{"compound": "SmBi2O4I", "space_group": "P4/mmm", "system": "at 600 K", "method": "r²SCAN", "frequency below which heat is carried in 100 nm grains (50%) [cm-1]": 70, "frequency below which heat is carried in 100 nm grains (90%) [cm-1]": 312}
{"compound": "intermetallic La2Cu3ZnAl4", "space_group": "P-4m2, tetragonal", "method": "r²SCAN", "volume [Å³ per atom]": 19.0}
{"compound": "intermetallic Fe2AgAl3", "space_group": "P4/mmm, tetragonal", "method": "r²SCAN", "bulk modulus [GPa]": 117}
{"compound": "ordered CsI0.25Br0.75", "space_group": "Cmmm, orthorhombic", "method": "r2SCAN+rVV10", "mean Bader charge (Cs) [e]": 0.83, "mean Bader charge (I) [e]": -0.80, "mean Bader charge (Br) [e]": -0.84}
{"compound": "Y2Te3 (yttrium sesquitelluride)", "space_group": "R-3m, rhombohedral", "method": "r2SCAN+D4", "volume [Å³ per atom]": 35.0}
{"compound": "intermetallic GdCd3", "space_group": "P63/mmc, hexagonal", "method": "HSE06", "calculated band gap [eV]": 0.00}
{"compound": "calcium magnesium cobalt fluoride CaMgCoF6", "space_group": "P-31c, trigonal", "method": "r2SCAN+U", "rms displacement at 298 K (Ca, c) [Å]": 0.080, "rms displacement at 298 K (Ca, perpendicular to c) [Å]": 0.090, "rms displacement at 298 K (Mg, c) [Å]": 0.099, "rms displacement at 298 K (Mg, perpendicular to c) [Å]": 0.082, "rms displacement at 298 K (Co, c) [Å]": 0.103, "rms displacement at 298 K (Co, perpendicular to c) [Å]": 0.079}
{"compound": "ordered Ba0.5Sr0.5Sc3TiOs3Sb", "space_group": "Pmm2, orthorhombic", "method": "r²SCAN", "net magnetic moment [μB per atom]": 0.00}
{"compound": "Sb2O3 (antimony(III) oxide)", "space_group": "Pccn, orthorhombic", "system": "Fe_Sb", "method": "r2SCAN with HSE06 band edges", "remark": "further charges may be stable", "zero phonon line (electron capture at charge 0) [eV]": 1.87, "relaxation energy (electron capture at charge 0) [eV]": 1.45, "mean phonon energy (electron capture at charge 0) [meV]": 60}
{"compound": "Zr2Si in contact with Si(100), with Er segregated at the interface", "method": "r²SCAN", "interface energy [J/m²]": 0.34}
{"compound": "GaLa3OS5", "space_group": "Pnma, orthorhombic", "method": "r²SCAN", "mean longitudinal polar phonon [meV]": 37}
{"compound": "intermetallic Y2Pd3Pt3", "space_group": "Pmmm, orthorhombic", "method": "r²SCAN", "field gradient Vzz (Y) [×10²¹ V/m²]": -1.42, "field gradient's asymmetry (Y)": 0.91}
{"compound": "intermetallic RhPd2Ga8", "space_group": "C2/m, monoclinic", "method": "r²SCAN", "width of hyperbolic range [eV]": 0.00, "mean interband ε2 from 800 to 2500 nm": 46}
{"compound": "ordered Hf0.75Zr0.25O2", "space_group": "P-1, triclinic", "system": "Zr_i", "method": "r2SCAN with HSE06 band edges", "remark": "further charges may be stable", "emission width at 300 K (hole capture at charge +3) [eV]": 0.63}
{"compound": "intermetallic Nb2PtGa3", "space_group": "P63/mmc, hexagonal", "method": "r²SCAN", "remark": "metallic, and in good metals electrons carry most of the heat", "bulk over shear modulus": 2.06, "longitudinal sound speed [km/s]": 5.38, "transverse sound speed [km/s]": 2.92, "mean sound speed [km/s]": 3.26, "Debye temperature [K]": 389, "minimum lattice thermal conductivity [W/(m K)]": 1.0}
{"compound": "hafnium zirconium oxide HfZr2O", "space_group": "Pnna, orthorhombic", "system": "(210) surface plane", "method": "the study of adsorption in HSE06+D4 (starting from r2SCAN's structures)", "adsorption energy of H by HSE06+D4 [eV]": -1.44}